Task: estimate the r²SCAN result for Mg₂SeS (P4̄m2, no. 115) (3 + 3 superlattice).
Answer: mean lattice thermal conductivity at 300 K 14.75 W/(m K), lattice thermal conductivity across the c axis at 300 K 17.62 W/(m K), lattice thermal conductivity along the c axis at 300 K 9.017 W/(m K) and mean lattice thermal conductivity at 300 K with a single isotope of each element 15.70 W/(m K)

Task: estimate the PET-MAD-S 1.6 (machine-learned potential) result for Al₅P₄As (Imm2, no. 44) (at 4 GPa).
Answer: mean lattice thermal conductivity at 300 K 57.48 W/(m K) and mean lattice thermal conductivity at 300 K with a single isotope of each element 57.48 W/(m K)

Task: estimate the PET-OMAD-S (machine-learned potential) result for Ge₂SiN₄ (Imma, no. 74) (-2.25% biaxial strain in the (001) plane).
Answer: mean lattice thermal conductivity at 300 K 65.70 W/(m K) and mean lattice thermal conductivity at 300 K with a single isotope of each element 72.17 W/(m K)

Task: estimate the PET-OMat-S+D3(BJ) (machine-learned potential) result for Al₄P₂AsSb (Amm2, no. 38) (+0.75% biaxial strain in the (001) plane).
Answer: mean lattice thermal conductivity at 300 K 29.67 W/(m K) and mean lattice thermal conductivity at 300 K with a single isotope of each element 30.10 W/(m K)

Q: What does PET-OMat-S (machine-learned potential) give for LaYV2O8 (I-4m2)?
A: The mean lattice thermal conductivity at 300 K is 4.690 W/(m K), the lattice thermal conductivity across the c axis at 300 K is 3.932 W/(m K), the lattice thermal conductivity along the c axis at 300 K is 6.205 W/(m K) and the mean lattice thermal conductivity at 300 K with a single isotope of each element is 4.696 W/(m K).

Task: estimate the r²SCAN result for SnSiO₄ (Cmmm, no. 65) (+2% uniaxial strain along [001]) (remark: doubtful: two programs disagree under PBEsol).
Answer: mean lattice thermal conductivity at 300 K 18.43 W/(m K)

Task: estimate the PET-OMAD-S (machine-learned potential) result for Cd₃STe₂ (Cmc2₁, no. 36).
Answer: mean lattice thermal conductivity at 300 K 3.267 W/(m K) and mean lattice thermal conductivity at 300 K with a single isotope of each element 3.309 W/(m K)